DFT results

| formula | space group | case | functional | remark | result | experiment |
|---|---|---|---|---|---|---|
| junction between InP and In0.8125Ga0.1875As0.5625P0.4375 (substrate: InP(001)) | - | - | HSE06 + SOC | - | conduction-band edge of the second layer above that of the first layer -0.207 eV; valence-band edge of the first layer above that of the second layer -0.297 eV; calculated energy gap of the first layer 1.384 eV; calculated energy gap of the second layer 0.880 eV | - |
| Sr3GeO | Pnma | - | r2SCAN+rVV10 | - | O quadrupolar coupling constant CQ (absolute value) 0.105 MHz; highest ν_NQR(O) 0.031 MHz | - |
| Pu3Al | Pm-3m, no. 221 | - | DFT-r2SCAN | - | shear modulus G 39.6 GPa; Young modulus 97.4 GPa; Poisson's ratio ν 0.23; density 12.6 g/cm^3; bulk modulus under hydrostatic loading 60.0 GPa; universal anisotropy 0.21 | Pu3Al (SrPb3 type, P4/mmm): density = 13.45 g/cm³ (X-ray diffraction) |
| CaLa2Ta2N6 | I4/mmm, no. 139 | - | DFT-r2SCAN | - | shear modulus G 76.2 GPa; Young modulus 195 GPa; Poisson's ratio ν 0.28; density 7.79 g/cm^3; bulk modulus under hydrostatic loading 144 GPa; universal anisotropy 0.95 | - |
| cubic Y2O3 | - | V(Y)-Zr(Y) associate | DFT-r2SCAN | - | Eb ((Zr(Y)–V(Y))⁻² formed from Zr(Y)⁺¹ + V(Y)⁻³, > 0 is attractive) 1.07 eV | - |
| LiMoO2(PO4) | P21/c | - | DFT-r2SCAN | - | electric field gradient (EFG) Vzz at lithium nuclei -0.115 ×10²¹ V/m²; EFG asymmetry (Li) 0.51; Li quadrupolar coupling constant CQ (absolute value) 0.111 MHz; highest ν_NQR(Li) 0.058 MHz; electric field gradient (EFG) Vzz at molybdenum nuclei -9.11 ×10²¹ V/m²; EFG asymmetry (Mo) 0.95 | - |
| Li4Ag3CaF12 | Im-3, no. 204 | - | DFT-HSE06 | - | largest absolute integrated magnetization in any Ag atomic sphere 0.61 μ_B | - |
| SrO2 | Cmcm, no. 63 | - | PBEsol+D3 | doubtful: it relaxed to a cell whose proportions differ from the given one's by over 8% | ΔEf -2.14 eV atom⁻¹ | SrO2 (I4/mmm): formation enthalpy = -153.6 kcal/mol (298 K) |